zinc tantalum oxide (ZnTa2O6) (space group #136), v_Zn by r2SCAN with HSE06 band edges -> number of unpaired electrons (q = +3) 1, number of unpaired electrons (q = -2) 0.00
SeO2 (space group P42/mbc), (110) surface, ending in half a plane of O over half a plane of Se, half a plane of O, half a plane of Se, 2 O, half a plane of O and Se, from the bulk band edges by HSE06 -> surface electron affinity (EA) 4.16 eV